Crystal; Symmetry; System; Functional; Result
CoPt7; I4/mmm, tetragonal; -; AM05; "near-Fermi-level density of states (DOS, window half-width ≈ 0.2 eV) 1.396 states/eV per atom; near-E_F spin polarization -22.96 %; maximum local spin moment 1.981 μB"
Mg2Ni2Si3; C2/m, monoclinic; -; rSCAN; near-Fermi-level density of states (DOS, window half-width ≈ 0.2 eV) 0.280 states/eV per atom
AsP; C2/m, monoclinic; -; PBEsol; "near-Fermi-level density of states (DOS, window half-width ≈ 0.2 eV) 0.108 states/eV per atom; G_VRH 47.49 GPa; Young's modulus (Voigt–Reuss–Hill average) 112.7 GPa; isotropic Poisson ratio (VRH) 0.187; polycrystalline longitudinal elastic wave velocity v_l 5.059 km/s; transverse wave speed c_T in a polycrystalline solid 3.139 km/s"
Ca2MgPd2 (100) surface; Immm, orthorhombic; 6.5 Å film; mBEEF; near-Fermi-level density of states (DOS, window half-width ≈ 0.2 eV) 0.440 states/eV per atom
LiEuBi; P63/mmc; -; r2SCAN; "near-Fermi-level density of states (DOS, window half-width ≈ 0.2 eV) 0.999 states/eV per atom; near-E_F spin polarization 99.99 %; maximum local spin moment 6.577 μB"
In2Ga2Sb3As; P3m1; -1.5% biaxial strain in the (0001) plane; MS-PBEl; "near-Fermi-level density of states (DOS, window half-width ≈ 0.2 eV) 0.075 states/eV per atom; average in-plane stress (σ_xx + σ_yy)/2 (tensile > 0) -1.588 GPa"
Ba3LaO4 (010) surface; C2/m, monoclinic; 3.8 Å film; r2SCAN+D3(BJ)-ATM; near-Fermi-level density of states (DOS, window half-width ≈ 0.2 eV) 0.354 states/eV per atom
Zr2S; P63/mmc, hexagonal; at 7.5 GPa; HSE12s; near-Fermi-level density of states (DOS, window half-width ≈ 0.2 eV) 0.314 states/eV per atom